Simulation summary

Calculations on Nb14FePt (space group P4/mmm) with r²SCAN yield a magnetization M of 0.1 Bohr magnetons per atom.
With r²SCAN, we obtain for Na2RhH2F8 (space group C2/m) an absolute difference between majority- and minority-spin VBM energies of 0.29 eV and an opposite-spin CBM relative to the overall CBM of 1.93 eV.